DFT results

LC-ωPBE predicts that Rb2VF4 [I4/mmm] (-0.5% biaxial strain in the (001) plane) has a net spin moment of 0.00 μB/atom.

r2SCAN meta-GGA predicts that ThRhGa [P-62m, hexagonal] has a CIELAB lightness L* of 77, a CIELAB a* of 2, a CIELAB yellow-blue coordinate b* of 2 and a CIELAB chroma C* of 3.